Al10N8AsP [#21] by PET-MAD-S 1.6 (machine-learned potential) → unit cell volume (40 atoms) 485.6 Å³
ScMg4Ga5 [#123] by DFT-r2SCAN → unit cell volume 185.4 Å³, number of atoms in the cell 10
Ni5CoCu4Bi2 [#8] by MACE-MPA-0 (machine-learned potential) → unit cell volume (24 atoms) 335.1 Å³, volume per atom 13.96 Å³
full-Heusler YPd2Sb by MACE-MPA-0 (machine-learned potential) → unit cell volume (16 atoms) 315.3 Å³
HgIn2Bi [#225] by r²SCAN+rVV10 → unit cell volume (Z = 4) 442.6 Å³
Mo2CoB2 [#71] by DFT-r2SCAN → unit cell volume 101.3 Å³, number of formula units Z 2, volume per atom 10.13 Å³
Cu3Si2GeP6 [#5] by DFT-r2SCAN → unit cell volume (Z = 2) 429.1 Å³
alpha-MoB2 [P6/mmm] by DFT-PBEsol → unit cell volume (Z = 1) 25.87 Å³, volume per atom 8.624 Å³
Ag5F4Cl [I4/m] by DFT-r2SCAN → unit cell volume (20 atoms) 317.5 Å³, volume per atom 15.88 Å³
vacancy-ordered double perovskite Rb2WCl6 by DFT-PBEsol → unit cell volume (Z = 4) 953.7 Å³, volume per atom 26.49 Å³
HfSi [#65] by DFT-r2SCAN → unit cell volume 69.87 Å³, number of formula units Z 2
NiAuCo2In2 [#156] by DFT-PBEsol → unit cell volume 86.07 Å³, number of atoms in the cell 6
Mg2GeSiN4 [#7] by DFT (LDA) → unit cell volume 175.4 Å³, number of atoms in the cell 16
SrPd2SnP [#107] by DFT-r2SCAN → unit cell volume 206.4 Å³, number of atoms in the cell 10, volume per atom 20.64 Å³
Ca4Zn2NiRu3 [#8] by DFT-PBEsol → unit cell volume (20 atoms) 393.6 Å³
BiCuF5 [#15] by r²SCAN+U → unit cell volume 431.8 Å³, number of formula units Z 4, volume per atom 15.42 Å³
Ge2Sn2SeTe3 [#12] by MACE-MPA-0 (machine-learned potential) → unit cell volume 458.3 Å³, number of formula units Z 2
ScWB2 [Amm2] by PET-OMat-S (machine-learned potential) → unit cell volume 91.66 Å³, number of formula units Z 2
CrMnPt6 [#123] by rMS-RPBEl → unit cell volume (Z = 1) 116.5 Å³
SrIr2In2 [#139] by DFT-r2SCAN → unit cell volume (Z = 2) 224.7 Å³
InSe3 [#1] by r²SCAN+rVV10 → unit cell volume 225.8 Å³, number of atoms in the cell 8
NdCdOBr3 [#164] by r²SCAN+rVV10 → unit cell volume 310.8 Å³, number of atoms in the cell 12
Ta4BC [#97] by DFT-r2SCAN → unit cell volume (12 atoms) 158.7 Å³, volume per atom 13.22 Å³
rutile NiF2 by PET-OMat-S (machine-learned potential) (remark: not the ground state) → unit cell volume 69.04 Å³, number of atoms in the cell 6
CaScTaCu2 [#119] by WC (remark: doubtful: it relaxed to a cell whose proportions differ from the given one's by over 8%) → unit cell volume 197.9 Å³, number of formula units Z 2, volume per atom 19.79 Å³
ZrTi3Se8 [Cm] by DFT-PBEsol → unit cell volume 491.5 Å³, number of atoms in the cell 24
Ti5Mo4 [P-3m1] by DFT-r2SCAN → unit cell volume (Z = 1) 144.7 Å³
SrRh3Ga2 [#191] by DFT-r2SCAN → unit cell volume (Z = 1) 105.9 Å³
Zr2Sn [#62] by DFT-r2SCAN → unit cell volume 278.6 Å³, number of atoms in the cell 12, volume per atom 23.22 Å³
TaW3Ir4 [#25] by DFT-r2SCAN → unit cell volume 121.0 Å³, number of atoms in the cell 8, volume per atom 15.12 Å³
Rb2SiP2 [#72] by DFT-HSE06 → unit cell volume 599.8 Å³, number of formula units Z 4
Ag3Ga5 [#38] by PET-OMat-S (machine-learned potential) → unit cell volume 289.5 Å³, number of formula units Z 2